DFT results

rVV10 gives Se4Sn3Te2 in P-3m1 (uniaxial strain ε = -0.8% along [11-20]) a mean atomic volume of 28.7 Å³ per atom.

r²SCAN gives Ni5Y2Zn5 in Pmmm a Drude plasma frequency of 4.64 eV, an RMS Fermi velocity of 4.78 ×10⁵ m/s, an electrical resistivity times electron MFP of 11.7 ×10⁻¹⁶ Ω m², a minimum plasma frequency of 3.24 eV, a max. plasma freq. of 6.57 eV and a product of bulk resistivity and mean free path (ρ0λ) along the optimal axis of 6.47 ×10⁻¹⁶ Ω m².